[r2SCAN+rVV10] monoclinic SrP2O6 (P2_1/c): theoretical band-gap energy = 6.0 eV; vs observed: SrP2O6 (amorphous): optical gap 6.8 eV (metaphosphate glass, thin sample, edge at 180 nm, VUV transmission edge)
[r2SCAN+rVV10] rhombohedral CaCd (R-3m): theoretical band-gap energy = 0.0 eV
[PBEsol] CaCl2 (Fm-3m): theoretical band-gap energy = 4.7 eV; vs observed: CaCl2 (Pnnm): band gap 10.5 eV (single crystal, XPS and quantum yield)
[HSE06] monoclinic Mg2Al2Se5 (P2_1): theoretical band-gap energy = 3.6 eV
[r2SCAN] orthorhombic ThReB4 (Cmmm): theoretical band-gap energy = 0.0 eV
[HSE06] Tl4Bi3Cu3O8 (P1): theoretical band-gap energy = 1.8 eV
[r2SCAN] tetragonal TaNb2Sn (P4_2/mmc): theoretical band-gap energy = 0.0 eV
[AM05+U] La3TiAl2O9 (P4/mmm), +2% biaxial strain in the (001) plane: theoretical band-gap energy = 0.0 eV